DFT results

Cs3MnZr7Cl20 (space group R-3c) by r²SCAN → r²SCAN bandgap excluding SOC 1.39 eV
Ag(NH3)CN (space group No. 57) by r²SCAN → r²SCAN bandgap excluding SOC 2.26 eV
RbAgHfS3 (space group No. 11) by r²SCAN → r²SCAN bandgap excluding SOC 1.27 eV
RbTl3In2Br6 (space group No. 12) by r²SCAN → r²SCAN bandgap excluding SOC 2.27 eV
Ag6ClF5 (space group No. 12) by r²SCAN → r²SCAN bandgap excluding SOC 0.19 eV
silver thioarsenite (space group No. 15) by r²SCAN → r²SCAN bandgap excluding SOC 2.00 eV; vs measured: Ag3AsS3 (R3c): band gap 2.0 eV (approximate)
TlPaGeO5 (space group No. 15) by r²SCAN → r²SCAN bandgap excluding SOC 2.88 eV
magnesium dititanate (space group No. 36) by r²SCAN → r²SCAN bandgap excluding SOC 3.25 eV; vs measured: MgTi2O5 (pseudobrookite, Cmcm): band gap 3.4 eV